compound, symmetry, system, method, result
K3SbSeS3, R3c, (01-12) surface plane, DFT-r2SCAN, surface energy 0.30 J/m²
YInF6, Fm-3m, Sn substitutional on In, r2SCAN with HSE06 band edges, emission width at 300 K (hole capture at charge -1) 0.91 eV
Ti5Si3C, P63/mcm, -, DFT-r2SCAN, mean Bader basin volume (Ti) 9.9 Å³; mean Bader basin volume (Si) 20.9 Å³; mean Bader basin volume (C) 11.8 Å³
Hf2ZnC, P21/m, "neutral Zn vacancy, 32-atom simulation cell, with respect to the elemental phases", DFT-PBEsol, formation energy 2.17 eV